Computed values

Formula  Space group  Theory  Result
Co2Ni2Pt  C2/m  r2SCAN  elastic stiffness constant C11 359 GPa; elastic stiffness constant C12 176 GPa; elastic stiffness constant C13 140 GPa; elastic stiffness constant C22 271 GPa; elastic stiffness constant C23 177 GPa; elastic stiffness constant C33 349 GPa
trigonal Mn₂IBr₂F  P3m1  r2SCAN+U+rVV10  elastic stiffness constant C11 59.0 GPa; elastic stiffness constant C12 39.7 GPa; elastic stiffness constant C13 16.1 GPa; elastic stiffness constant C33 36.6 GPa; elastic stiffness constant C44 8.9 GPa; elastic stiffness constant C14 -2.6 GPa
monoclinic Al₄Zn₂Ca₃  C2/m  r2SCAN  elastic stiffness constant C44 48.4 GPa; elastic stiffness constant C55 36.1 GPa; elastic stiffness constant C66 48.0 GPa; elastic stiffness constant C15 -13.4 GPa; elastic stiffness constant C25 0.3 GPa; elastic stiffness constant C35 -13.5 GPa
triclinic Au₃Ag₅S₄  P1  r2SCAN  elastic stiffness constant C24 4.5 GPa; elastic stiffness constant C25 -8.0 GPa; elastic stiffness constant C26 -3.3 GPa; elastic stiffness constant C34 4.0 GPa; elastic stiffness constant C35 -4.0 GPa; elastic stiffness constant C36 -4.6 GPa